Calculated properties

- Zr6Rh2Cu [I4/mcm]: DFT-r2SCAN bulk modulus B 128 GPa
- Hf3Pt4 [R-3, rhombohedral]: DFT-r2SCAN calculated density 17.57 g/cm3, E_coh 7.15 eV atom⁻¹, DOS at E_F 0.48 per eV per atom
- AcRh2Ge2 [I4/mmm, tetragonal]: DFT-r2SCAN calculated density 9.70 g/cm3, E_coh 5.34 eV atom⁻¹, DOS at E_F 0.463 per eV per atom
- AlSb [F-43m, cubic]: DFT-PBEsol bulk modulus B 54 GPa [experiment: bulk modulus = 59.2 GPa (298 K, adiabatic)]